Calculated properties

crystal; symmetry; system; functional; result; observed
BaIr4B4; P42/n; -; r2SCAN; "volumetric mass density 13.03 g/cm^3; E_coh 6.59 eV per atom; total density of states (TDOS) at E_F 0.47 per eV per atom"; -
Zr-Ni-Ru compound ZrNi4Ru; F-43m; -; PBEsol; "volumetric mass density 9.54 g/cm^3; total density of states (TDOS) at E_F 1.28 per eV per atom"; -
manganese(III) fluoride; R-3; -; r²SCAN+U; "volumetric mass density 3.47 g/cm^3; energy relative to the most stable decomposition products 17 meV atom⁻¹"; MnF3 (triclinic, distorted rhombohedral, P-1): density = 3.66 g/cm³ (powder, X-ray diffraction)
PrFe2P2; I4/mmm; no spin; r2SCAN; "volumetric mass density 6.82 g/cm^3; total density of states (TDOS) at E_F 0.546 per eV per atom"; -